Calculated properties

KZrVF6 (F-43m)
functional: r2SCAN+U
magnetic moment: 0.00 μB per formula unit

Nb6IrSi (Pmna)
functional: r2SCAN meta-GGA
net magnetic moment: 0.00 μB per formula unit

FeCo3PtNi3 (P-4m2)
functional: DFT (PBEsol)
remark: another spin order may be lower
magnetic moment per formula unit: 9.88 μB

monoclinic NiPd4 (C2/m)
functional: SOGGA
remark: doubtful; another spin order may be lower
net moment: 2.18 μB per formula unit

triclinic Cd8Hg3RuSe12 (P1)
functional: r2SCAN+rVV10
magnetic moment: 2.00 μB per formula unit

monoclinic Cu3MgO12Si4 (P21/m)
functional: r2SCAN+U
total magnetic moment: 0.00 μB per formula unit

tetragonal F12K3RbV2 (P-4m2)
functional: PBE+U
remark: another spin order may be lower
magnetic moment: 2.00 μB per formula unit

monoclinic lithium hexafluoromolybdate(IV) (P21/c)
functional: r2SCAN+U
remark: the magnetic order is undecided
magnetic moment: 2.00 μB/formula unit

Fe2Co3Pt2Ni (Pmm2)
functional: r2SCAN-L
remark: another spin order may be lower
net moment per formula unit: 12.60 μB

cubic GaNiSi (F-43m)
functional: r2SCAN meta-GGA
total spin moment per formula unit: 0.00 μB

tetragonal IrMn6N2Pt (P4/mmm)
functional: HSE06 hybrid DFT
remark: doubtful; another spin order may be lower
magnetic moment: 16.73 μB/formula unit

CaMgSi (Pnma)
functional: r2SCAN meta-GGA
net moment per formula unit: 0.00 μB